DFT results

Calculations on MgHgSi2P4 [I-4] with r²SCAN+rVV10 yield a net moment of 0.00 μB/formula unit.
Calculations on NaTbS2 [Fd-3m] with r2SCAN meta-GGA (remark: 4f moments left out) yield a net moment of 0.00 μB/formula unit.
Calculations on As2S5 [Fdd2] with r²SCAN+rVV10 yield a net moment of 0.00 μB/formula unit.
Calculations on Tl2ZnB2O5 [P-1] with r2SCAN meta-GGA yield a net moment of 0.00 μB/formula unit.
Calculations on Li4CrW2SbO12 [P1] with r²SCAN+U yield a net moment of 0.00 μB/formula unit.
Calculations on tetragonal CrB with r2SCAN meta-GGA yield a net moment of 0.00 μB/formula unit.
With WC, we obtain for Ag2MnSiS4 [I-42m] (remark: other calculations of this phase find no net moment) a net moment of 5.00 μB/formula unit.
With r2SCAN meta-GGA, we obtain for Ti2VMo2 [R-3m] (remark: the magnetic order is undecided) a net moment of 0.63 μB/formula unit.
Calculations on Al2CoCu [P4/mmm] with DFT (PBEsol) yield a net moment of 0.32 μB/formula unit.
Calculations on LaGdH6 [R-3m] with DFT (PBE) (remark: another spin order may be lower) yield a net moment of 6.95 μB/formula unit.
With r²SCAN+D3(BJ), we obtain for HfVI6 [C2/m] a net moment of 0.00 μB/formula unit.
Calculations on Ti28N33 [Fmmm] with r2SCAN meta-GGA yield a net moment of 0.00 μB/formula unit.
Calculations on KCr2As2 [I4/mmm] with DFT (PBE) (remark: another spin order may be lower) yield a net moment of 5.21 μB/formula unit.
Calculations on LiInTe2 [P3m1] with r²SCAN+rVV10 yield a net moment of 0.00 μB/formula unit.
Calculations on TiMnPt2 [Fm-3m] with r2SCAN meta-GGA (remark: the magnetic order is undecided) yield a net moment of 0.00 μB/formula unit.
With AM05, we obtain for BiFeO2S [P4mm] (remark: not the ground state) a net moment of 4.87 μB/formula unit.
With r2SCAN meta-GGA, we obtain for Na2VO3 [C2/m] (remark: the magnetic order is undecided) a net moment of 1.00 μB/formula unit.
With r²SCAN+rVV10, we obtain for In2SbTe5 [Cm] a net moment of 0.00 μB/formula unit.
With r²SCAN+U, we obtain for Cu2HgO2 [C2/m] a net moment of 0.00 μB/formula unit.
With r2SCAN meta-GGA, we obtain for Tm4Ni3Ga [Pmm2] (remark: 4f moments left out) a net moment of 0.00 μB/formula unit.
With r2SCAN meta-GGA, we obtain for Cs2MoBr5I [I4mm] (remark: another spin order may be lower) a net moment of 2.00 μB/formula unit.
With r2SCAN meta-GGA, we obtain for Ba2YO3F [P4/nmm] a net moment of 0.00 μB/formula unit.
With r2SCAN meta-GGA, we obtain for YBiRu2O7 [Imma] a net moment of 0.00 μB/formula unit.
Calculations on Pb2HgF6 [P-62c] with r²SCAN+rVV10 yield a net moment of 0.00 μB/formula unit.